Zn substituting for In in wurtzite InAs (P63mc) (1 in 24) was studied in r2SCAN meta-GGA, where its lattice parameter a equals 4.292 angstrom, its unit-cell edge length c equals 7.062 angstrom, its average of the 4 shortest interatomic distances from the doping site equals 2.482 angstrom and its relative change in volume per atom equals -1.072 %.
Within r2SCAN meta-GGA, tetragonal La4PdPt (No. 124) is found to have a ΔEf of -0.66 eV/atom.